Formula, Space group, System, Functional, Remark, Result, lab value
2H-gallium phosphide, -, O_{P}, DD-RSH-CAM, -, transition level ε(+/0) measured from the VBM 1.26 eV; transition level ε(+/0) measured down from the CBM 1.03 eV; transition level ε(0/-) measured from the VBM 1.35 eV; transition level ε(0/-) measured down from the CBM 0.94 eV, "GaP (F-43m): defect level above the valence band 1.452 eV (for O, deep donor, O0/O+ transition, P site); GaP (zincblende, F-43m): defect level below the conduction band 895.5 meV (for O, donor)"
Cd2SeS, "P-4m2, No. 115", V_{Cd}, r2SCAN+rVV10 with HSE06 band edges, -, transition level ε(2+/0) measured from the VBM 0.37 eV; transition level ε(2+/0) measured down from the CBM 1.39 eV; transition level ε(-/2-) measured from the VBM 1.13 eV; transition level ε(-/2-) measured down from the CBM 0.63 eV, -
zircon-type hafnium silicate, -, Mo_{Si}, hybrid DFT (HSE06), -, transition level ε(2+/+) measured from the VBM 2.80 eV; transition level ε(2+/+) measured down from the CBM 4.44 eV; transition level ε(+/0) measured from the VBM 3.64 eV; transition level ε(+/0) measured down from the CBM 3.59 eV; transition level ε(0/-) measured from the VBM 5.07 eV; transition level ε(0/-) measured down from the CBM 2.17 eV, -
"amorphous lanthanum-silicon-oxygen (18.2 at.% La, 18.2 at.% Si and 63.6 at.% O)", -, "F_{i}, mean over sites", hybrid DFT (HSE06), this method failed its lab check; a learned potential made the glass; the carrier often lies away from the defect, transition level ε(0/-) measured from the VBM 1.04 eV; transition level ε(0/-) measured down from the CBM 4.79 eV, -
MgGaF5, "C2221, No. 20", Mg_{i}, hybrid DFT (HSE06), further charges may be stable, transition level ε(2+/+) measured from the VBM 6.88 eV; transition level ε(2+/+) measured down from the CBM 1.45 eV, -
α-strontium phosphate, "R-3m, No. 166", "C_{O}, site 6c at 0 0 0.33", DD-RSH-CAM, further charges may be stable, transition level ε(-/2-) measured from the VBM 6.36 eV; transition level ε(-/2-) measured down from the CBM 3.21 eV, -
Ca4Si2O7F2, P21/c, interstitial F, hybrid DFT (HSE06), -, transition level ε(+/-) measured from the VBM 1.64 eV; transition level ε(+/-) measured down from the CBM 4.81 eV, -
AgCd2InS4, "I-42m, No. 121", V_{Ag}, hybrid DFT (HSE06), further charges may be stable, transition level ε(+/-) measured from the VBM 0.17 eV; transition level ε(+/-) measured down from the CBM 1.59 eV, -
K2NiF4-type Sr2HfO4, -, Hf_{i}, r2SCAN with HSE06 band edges, "further charges may be stable; The perfect crystal gains by a distortion that a defect or a carrier set off in another calculation, so it is probably unstable at 0 K, and these numbers are for the undistorted form", transition level ε(4+/2+) measured from the VBM 3.91 eV; transition level ε(4+/2+) measured down from the CBM 1.36 eV, -
amorphous niobium-oxygen (28.6 at.% Nb and 71.4 at.% O), -, "B_{i}, mean over sites", hybrid DFT (HSE06), this method failed its lab check; a learned potential made the glass; the carrier often lies away from the defect, transition level ε(3+/2+) measured from the VBM 3.74 eV; transition level ε(3+/2+) measured down from the CBM 0.57 eV, -
RbSmMo2O8, Pbcn, Nb on Mo's site, hybrid DFT (HSE06), 4f levels left out, transition level ε(+/-) measured from the VBM 1.60 eV; transition level ε(+/-) measured down from the CBM 3.51 eV, -
GaAs (gallium arsenide), -, V_{Ga}, hybrid DFT (HSE06), v_Ga can rearrange into a lower defect, transition level ε(0/-) measured from the VBM 0.27 eV; transition level ε(0/-) measured down from the CBM 1.08 eV; transition level ε(-/2-) measured from the VBM 0.46 eV; transition level ε(-/2-) measured down from the CBM 0.89 eV; transition level ε(2-/3-) measured from the VBM 0.69 eV; transition level ε(2-/3-) measured down from the CBM 0.66 eV, -